Calculated properties

compound	symmetry	system	theory	remark	zero phonon line (hole capture at charge 0) [eV]	relaxation energy (hole capture at charge 0) [eV]	mean phonon energy (hole capture at charge 0) [meV]	lower bound on the Huang Rhys factor (hole capture at charge 0)	classical barrier to nonradiative capture (hole capture at charge 0) [eV]	emission peak if radiative (hole capture at charge 0) [eV]
ilmenite-type TiZnO3	R-3	Cl substituting for O (Cl_O)	r2SCAN with HSE06 band edges	further charges may be stable	3.85	0.85	66	12.9	2.63	3.00